Crystal; Method; Result
I4/mmm VNi3(112) on C2/c Y2GeO5(20-1); r²SCAN+rVV10; "smallest cross-interface atomic separation 1.75 Å; interface dipole Δ 1.32 eV"
β-Ta₂N(10-10) on an orthorhombic SrCaGe(001) substrate; r²SCAN+rVV10; "smallest cross-interface atomic separation 2.49 Å; interface dipole Δ 1.77 eV"
Fm-3m Ag(110) on Pnma NdScO3(001); r²SCAN+rVV10; "smallest cross-interface atomic separation 2.20 Å; interface dipole Δ 0.44 eV"
orthorhombic Ta₅B₆(010) on a cubic ZrN(100) substrate; r²SCAN+rVV10; smallest cross-interface atomic separation 2.26 Å
monoclinic LuTaO₄(010) on a cubic Si(111) substrate; r²SCAN+rVV10; smallest cross-interface atomic separation 1.71 Å
Fm-3m TbAs(100) on Fm-3m PbSe(100); r²SCAN+rVV10; smallest cross-interface atomic separation 3.17 Å
cubic YP(100) on a chalcopyrite AgInTe₂(001) substrate; r²SCAN+rVV10; "smallest cross-interface atomic separation 2.50 Å; interface dipole Δ -1.43 eV"
P-3m1 TiSe2(0001) on Fm-3m PbF2(111); r²SCAN+rVV10; "smallest cross-interface atomic separation 3.03 Å; interface dipole Δ -0.13 eV"
hexagonal Cd(0001) on an antifluorite K₂Te(110) substrate, lattice match 2; r²SCAN+rVV10; "smallest cross-interface atomic separation 2.94 Å; interface dipole Δ 1.03 eV"
3C-Ag(100) on a cubic CuI(110) substrate; r²SCAN+rVV10; "smallest cross-interface atomic separation 2.63 Å; interface dipole Δ -0.191 eV"
hexagonal Ru(10-10) on a tetragonal PbTiO₃(100) substrate; r²SCAN+rVV10; "smallest cross-interface atomic separation 2.09 Å; interface dipole Δ 0.74 eV"
cubic RuAl(110) on a TiO₂(110) [P4₂/mnm] substrate; r²SCAN+rVV10; "smallest cross-interface atomic separation 1.82 Å; interface dipole Δ -0.43 eV"
fcc Cu(110) on a cubic CdSe(110) substrate; r²SCAN+rVV10; "smallest cross-interface atomic separation 2.46 Å; interface dipole Δ -0.04 eV"
cubic AlAs(100) on a cubic ZnSe(100) substrate, lattice match 2; r²SCAN+rVV10; min. cross-interface atomic distance 2.39 Å
Pm-3m RbAu(110) on P3221 SiO2(01-11); r²SCAN+rVV10; smallest cross-interface atomic separation 2.31 Å
rutile-type RuO₂(110) on an orthorhombic PtGeSe(010) substrate; r²SCAN+rVV10; "smallest cross-interface atomic separation 2.32 Å; interface dipole Δ 0.21 eV"